Crystal, Space group, Functional, Remark, Result
Mg3Cd3Zn4Sn2, I4/mmm, GGA-PBEsol, -, volume of the conventional unit cell 467.3 Å³; number of formula units Z 2; volume per atom 19.47 Å³
LiBiO3, R-3c, AM05, -, volume of the conventional unit cell (hexagonal axes) 366.0 Å³; number of atoms in the cell 30
Co2SSe, I-42d, vdW-DF2, -, volume of the conventional unit cell 293.0 Å³; number of formula units Z 4
Hf5Si3N, P63/mcm, r²SCAN, -, unit cell volume (Z = 2) 291.1 Å³
Be2CrF7, Imma, r²SCAN+U, -, unit-cell volume 906.4 Å³; number of formula units Z 4
HfWC, P3m1, PET-OMat-S (machine-learned potential), -, unit cell volume 42.45 Å³; number of formula units Z 1; volume per atom 14.15 Å³
vacancy-ordered double perovskite Cs2SnCl6, -, PET-OMAD-S (machine-learned potential), -, unit cell volume (Z = 4) 1108 Å³
InScAlGaO6, R3, SevenNet-0 (machine-learned potential), -, "conventional cell volume (hexagonal axes, Z = 3) 327.8 Å³"
Mn2ZnAs2, P-3m1, DFT-LDA, it relaxed far from the starting structure, volume of the unit cell (Z = 1) 74.65 Å³
RhCoPtAl3, P4mm, PET-OMat-S (machine-learned potential), -, conventional cell volume 80.06 Å³; number of formula units Z 1
CsBaTa3Ru8In2Sn5, Pmm2, r²SCAN+rVV10, -, cell volume (Z = 1) 458.2 Å³
Ba3Mg4Si4, Immm, r²SCAN, -, unit-cell volume 572.0 Å³; number of atoms in the cell 22; volume per atom 26.00 Å³